1. LiLa2VO6 (C2): DFT-r2SCAN unit-cell volume 281.0 Å³, number of atoms in the cell 20
2. MoMgZn₂ (P4/mmm): PET-OMat-S (machine-learned potential) unit cell volume (Z = 1) 64.03 Å³, volume per atom 16.01 Å³
3. LuScCF₂ (C2/m): DFT-HSE06 conventional cell volume 265.6 Å³, number of formula units Z 4
4. magnesium orthostannate (Cmc2₁): DFT-r2SCAN unit cell volume 297.9 Å³, number of atoms in the cell 28